First-principles data

We ran PBEsol+DMFT on AlIrMoW (#47) and found that its linear specific heat coefficient γ is 4.920 mJ/(mol K²).
We ran PBEsol+DMFT on Mn2VGe (#123) (biaxially strained by +1.2% in the (100) plane) and found that its linear specific heat coefficient γ is 18.796 mJ/(mol K²).
We ran PBEsol+DMFT on HfNb2TiO8 (Cmm2) and found that its linear specific heat coefficient γ is 73.32 mJ/(mol K²).
When In3PtPd2Ti3 (#189) (+1.2% strain applied along the [0001] axis) is calculated with PBEsol+DMFT, the linear specific heat coefficient γ is 30.816 mJ/(mol K²).
When Ti2YN3 (#139) (same cell size and shape as YZr2N3) is calculated with PBEsol+DMFT, the linear specific heat coefficient γ is 8.016 mJ/(mol K²).
When TiSeTe (#164) is calculated with PBEsol+DMFT, the linear specific heat coefficient γ is 3.021 mJ/(mol K²).
When V2TaCN2 (#8) is calculated with PBEsol+DMFT, the linear specific heat coefficient γ is 11.556 mJ/(mol K²).
We ran PBEsol+DMFT on Heusler SnNi2Lu (#225) and found that its linear specific heat coefficient γ is 7.560 mJ/(mol K²).
When Ti2Sc3N4 (#166) is calculated with PBEsol+DMFT, the linear specific heat coefficient γ is 8.919 mJ/(mol K²).
We ran PBEsol+DMFT on PtRh2In6 (#164) and found that its linear specific heat coefficient γ is 11.106 mJ/(mol K²).
We ran PBEsol+DMFT on Fe5Co (#38) and found that its linear specific heat coefficient γ is 27.210 mJ/(mol K²).
When Pd3La4O8 (#139) ((001)-plane biaxial strain: +1.6%, cell clamped out of plane) is calculated with PBEsol+DMFT, the linear specific heat coefficient γ is 12.54 mJ/(mol K²).
When Al8IrNiFe6 (#139) is calculated with PBEsol+DMFT, the linear specific heat coefficient γ is 74.83 mJ/(mol K²).
When zinc-blende TiN is calculated with PBEsol+DMFT, the linear specific heat coefficient γ is 2.318 mJ/(mol K²). Experiment gives TiN (Fm-3m) a Sommerfeld coefficient of 2.5 mJ/(mol K²) (low-temperature specific heat).
We ran PBEsol+DMFT on tetragonal rutile VO2 and found that its linear specific heat coefficient γ is 21.363 mJ/(mol K²).
When PdNi2Co (#123) is calculated with PBEsol+DMFT, the linear specific heat coefficient γ is 100.80 mJ/(mol K²).
When InZnRh2 (#123) (biaxially strained by -2% in the (110) plane) is calculated with PBEsol+DMFT, the linear specific heat coefficient γ is 3.336 mJ/(mol K²).
When the (100) surface of CsCo2P2 (I4/mmm) (12.7 Å film) is calculated with PBEsol+DMFT, the linear specific heat coefficient γ is 16.095 mJ/(mol K²).
We ran PBEsol+DMFT on GaLi2Rh (#123) and found that its linear specific heat coefficient γ is 3.552 mJ/(mol K²).
When PtNiSi4 (#123) is calculated with PBEsol+DMFT, the linear specific heat coefficient γ is 4.110 mJ/(mol K²).
We ran PBEsol+DMFT on Sn3VHfS10 (#156) and found that its linear specific heat coefficient γ is 58.02 mJ/(mol K²).
When RuSrBa2O6 (#148) is calculated with PBEsol+DMFT, the linear specific heat coefficient γ is 55.39 mJ/(mol K²).
We ran PBEsol+DMFT on γ′-AlNi3 (#221) and found that its linear specific heat coefficient γ is 20.704 mJ/(mol K²). In experiments on it, the Sommerfeld coefficient is 26 mJ/(mol K²) (Cu3Au type).
We ran PBEsol+DMFT on Ta4TiC4 (#87) (remark: doubtful: differences from other cells or methods may come from unequal k-meshes, smearings or other settings) and found that its linear specific heat coefficient γ is 12.321 mJ/(mol K²).